Simulation summary

- SrNa3 (No. 71): r2SCAN energy above hull 49 meV/atom, cohesive energy 1.21 eV/atom, states at Fermi level 0.67 per eV per atom, unenhanced Sommerfeld coefficient 6.28 mJ/(mol K²), density 1.50 g/cm³
- AuNiMg2 (No. 123): r2SCAN energy above hull 78 meV/atom, cohesive energy 3.21 eV/atom, states at Fermi level 0.39 per eV per atom, unenhanced Sommerfeld coefficient 3.64 mJ/(mol K²), density 8.08 g/cm³, formation energy with spin-orbit coupling -0.338 eV/atom
- AuAg4Y (No. 216): r2SCAN energy above hull 88 meV/atom, cohesive energy 3.40 eV/atom, states at Fermi level 0.52 per eV per atom, unenhanced Sommerfeld coefficient 7.32 mJ/(mol K²), density 10.34 g/cm³, formation energy with spin-orbit coupling -0.236 eV/atom
- PtFeSc2C (No. 123): r2SCAN energy above hull 55 meV/atom, cohesive energy 5.92 eV/atom, states at Fermi level 0.60 per eV per atom, unenhanced Sommerfeld coefficient 7.05 mJ/(mol K²), density 7.80 g/cm³, formation energy with spin-orbit coupling -0.703 eV/atom
- Cr2KF12 (No. 2): r²SCAN+U+rVV10 energy above hull 12 meV/atom, states at Fermi level 0.49 per eV per atom, unenhanced Sommerfeld coefficient 17.4 mJ/(mol K²), density 3.25 g/cm³
- Ag3SrGe2 (No. 12): r2SCAN energy above hull 76 meV/atom, cohesive energy 3.25 eV/atom, states at Fermi level 0.47 per eV per atom, unenhanced Sommerfeld coefficient 6.72 mJ/(mol K²), density 7.26 g/cm³
- SnAgCa4N2 (No. 38): r2SCAN energy above hull 39 meV/atom, cohesive energy 3.79 eV/atom, states at Fermi level 0.24 per eV per atom, unenhanced Sommerfeld coefficient 4.48 mJ/(mol K²), density 4.05 g/cm³, formation energy with spin-orbit coupling -0.788 eV/atom
- YMgCu2Ga2 (P-3m1): r2SCAN energy above hull 34 meV/atom, cohesive energy 3.64 eV/atom, states at Fermi level 0.46 per eV per atom, unenhanced Sommerfeld coefficient 6.48 mJ/(mol K²), density 6.06 g/cm³
- PdHoLaTe3 (No. 11): r²SCAN+rVV10 (remark: 4f levels left out) energy above hull 0.0 meV/atom, states at Fermi level 0.04 per eV per atom, unenhanced Sommerfeld coefficient 0.48 mJ/(mol K²), density 7.61 g/cm³, formation energy with spin-orbit coupling -1.500 eV/atom
- Ga4Co2La3 (No. 12): r2SCAN energy above hull 97 meV/atom, cohesive energy 4.11 eV/atom, states at Fermi level 0.61 per eV per atom, unenhanced Sommerfeld coefficient 13.05 mJ/(mol K²), density 6.91 g/cm³
- Ca2Pt4GaAl3 (P-4m2): r2SCAN energy above hull 13 meV/atom, cohesive energy 5.11 eV/atom, states at Fermi level 0.52 per eV per atom, unenhanced Sommerfeld coefficient 12.2 mJ/(mol K²), density 8.98 g/cm³, formation energy with spin-orbit coupling -1.037 eV/atom
- Nb3PdS6 (No. 182): r2SCAN energy above hull 5 meV/atom, cohesive energy 5.25 eV/atom, states at Fermi level 0.71 per eV per atom, unenhanced Sommerfeld coefficient 16.8 mJ/(mol K²), density 5.28 g/cm³
- Sr2IrIn3 (P63/mmc): r2SCAN energy above hull 58 meV/atom, cohesive energy 3.49 eV/atom, states at Fermi level 0.45 per eV per atom, unenhanced Sommerfeld coefficient 6.36 mJ/(mol K²), density 7.85 g/cm³, formation energy with spin-orbit coupling -0.507 eV/atom
- ScRhGa (P-62m): r2SCAN energy above hull 41 meV/atom, cohesive energy 5.01 eV/atom, states at Fermi level 0.59 per eV per atom, unenhanced Sommerfeld coefficient 4.17 mJ/(mol K²), density 7.19 g/cm³
- Sn2Ca (No. 65): r2SCAN energy above hull 100 meV/atom, cohesive energy 3.32 eV/atom, states at Fermi level 0.37 per eV per atom, unenhanced Sommerfeld coefficient 2.61 mJ/(mol K²), density 5.68 g/cm³, formation energy with spin-orbit coupling -0.448 eV/atom
- Pt8Rh2Mg (No. 12): r2SCAN energy above hull 31 meV/atom, cohesive energy 5.50 eV/atom, states at Fermi level 1.24 per eV per atom, unenhanced Sommerfeld coefficient 32.1 mJ/(mol K²), density 18.04 g/cm³, formation energy with spin-orbit coupling -0.220 eV/atom
- PuCd2Rb2Te4 (No. 12): r²SCAN+rVV10 energy above hull 54 meV/atom, cohesive energy 3.01 eV/atom, states at Fermi level 0.34 per eV per atom, unenhanced Sommerfeld coefficient 7.29 mJ/(mol K²), density 5.92 g/cm³, formation energy with spin-orbit coupling -0.973 eV/atom
- RuNb3Ta4 (No. 123): r2SCAN energy above hull 39 meV/atom, cohesive energy 7.32 eV/atom, states at Fermi level 0.93 per eV per atom, unenhanced Sommerfeld coefficient 17.52 mJ/(mol K²), density 13.2 g/cm³, formation energy with spin-orbit coupling -0.150 eV/atom
- Pd3Sr2 (No. 64): r2SCAN energy above hull 0.0 meV/atom, cohesive energy 3.82 eV/atom, states at Fermi level 0.22 per eV per atom, unenhanced Sommerfeld coefficient 2.60 mJ/(mol K²), density 7.01 g/cm³
- NiV6Sb (No. 200): r2SCAN energy above hull 99 meV/atom, cohesive energy 4.53 eV/atom, states at Fermi level 0.81 per eV per atom, unenhanced Sommerfeld coefficient 15.20 mJ/(mol K²), density 7.32 g/cm³, formation energy with spin-orbit coupling -0.124 eV/atom
- Cr2SiB2 (Cmmm): r2SCAN energy above hull 30 meV/atom, cohesive energy 5.13 eV/atom, states at Fermi level 0.29 per eV per atom, unenhanced Sommerfeld coefficient 3.35 mJ/(mol K²), density 5.84 g/cm³
- Sn2IrMg2 (No. 12): r2SCAN energy above hull 73 meV/atom, cohesive energy 3.70 eV/atom, states at Fermi level 0.36 per eV per atom, unenhanced Sommerfeld coefficient 4.25 mJ/(mol K²), density 7.36 g/cm³, formation energy with spin-orbit coupling -0.281 eV/atom
- Pd8Te2Se (No. 12): r2SCAN energy above hull 48 meV/atom, cohesive energy 3.86 eV/atom, states at Fermi level 0.44 per eV per atom, unenhanced Sommerfeld coefficient 11.6 mJ/(mol K²), density 10.49 g/cm³, formation energy with spin-orbit coupling -0.221 eV/atom
- MnRh4CuIn2 (P4/mmm): r2SCAN energy above hull 30 meV/atom, cohesive energy 4.59 eV/atom, states at Fermi level 0.57 per eV per atom, unenhanced Sommerfeld coefficient 10.64 mJ/(mol K²), density 10.56 g/cm³
- Mn5LiBr12 (No. 12): r²SCAN+U+rVV10 energy above hull 16 meV/atom, states at Fermi level 0.39 per eV per atom, unenhanced Sommerfeld coefficient 16.4 mJ/(mol K²), density 4.35 g/cm³
- LaIrIn2Te (P4/mmm): r²SCAN+rVV10 energy above hull 95 meV/atom, cohesive energy 4.75 eV/atom, states at Fermi level 0.19 per eV per atom, unenhanced Sommerfeld coefficient 2.25 mJ/(mol K²), density 7.97 g/cm³, formation energy with spin-orbit coupling -0.817 eV/atom
- Al5Ga4 (No. 65): r2SCAN energy above hull 74 meV/atom, cohesive energy 3.18 eV/atom, states at Fermi level 0.37 per eV per atom, unenhanced Sommerfeld coefficient 7.83 mJ/(mol K²), density 4.51 g/cm³
- Ni6Mg3Si5 (No. 59): r2SCAN energy above hull 47 meV/atom, cohesive energy 4.45 eV/atom, states at Fermi level 0.50 per eV per atom, unenhanced Sommerfeld coefficient 16.4 mJ/(mol K²), density 5.17 g/cm³
- Sc3CuAl2 (P4/mmm): r2SCAN energy above hull 27 meV/atom, cohesive energy 4.27 eV/atom, states at Fermi level 0.57 per eV per atom, unenhanced Sommerfeld coefficient 8.04 mJ/(mol K²), density 3.76 g/cm³
- InZnBa3 (No. 63): r²SCAN+rVV10 energy above hull 37 meV/atom, cohesive energy 2.51 eV/atom, states at Fermi level 0.62 per eV per atom, unenhanced Sommerfeld coefficient 7.30 mJ/(mol K²), density 4.78 g/cm³
- ordered CaPd2Sn1.5Ge0.5 (No. 115): r2SCAN energy above hull 45 meV/atom, cohesive energy 4.09 eV/atom, states at Fermi level 0.43 per eV per atom, unenhanced Sommerfeld coefficient 5.05 mJ/(mol K²), density 7.21 g/cm³, formation energy with spin-orbit coupling -0.664 eV/atom
- InIr2Sr6 (No. 71): r2SCAN energy above hull 62 meV/atom, cohesive energy 3.31 eV/atom, states at Fermi level 0.39 per eV per atom, unenhanced Sommerfeld coefficient 8.19 mJ/(mol K²), density 5.55 g/cm³, formation energy with spin-orbit coupling -0.247 eV/atom